With PET-OMat-S (machine-learned potential), we obtain for dreyerite (VBiO₄) a unit-cell volume of 356.5 Å³ and a number of atoms in the cell of 24.
Calculations on NiIrSr₂ (R3m) with r²SCAN+rVV10 yield a unit-cell volume (hexagonal axes) of 360.5 Å³, a number of formula units Z of 3 and a volume per atom of 30.04 Å³.